Al1 Ca4 Mn3 O10 (Pm); r2SCAN+U; average atomic basin volume of calcium from Bader analysis: 11.8 Å^3; average atomic basin volume of manganese from Bader analysis: 8.9 Å^3; average atomic basin volume of aluminum from Bader analysis: 3.5 Å^3; average atomic basin volume of oxygen from Bader analysis: 13.9 Å^3
RuAsSe (P21/c); DFT-r2SCAN; average atomic basin volume of ruthenium from Bader analysis: 15.5 Å^3; average atomic basin volume of arsenic from Bader analysis: 18.2 Å^3; average atomic basin volume of selenium from Bader analysis: 19.4 Å^3
In6 Sn5 Sr3 (Pmmn); DFT-r2SCAN; average atomic basin volume of strontium from Bader analysis: 22.4 Å^3; average atomic basin volume of indium from Bader analysis: 29.8 Å^3; average atomic basin volume of tin from Bader analysis: 35.3 Å^3
Mg3 Mo1 Pt12 (P4/mmm); DFT-r2SCAN; average atomic basin volume of magnesium from Bader analysis: 4.9 Å^3; average atomic basin volume of molybdenum from Bader analysis: 12.0 Å^3; average atomic basin volume of platinum from Bader analysis: 18.0 Å^3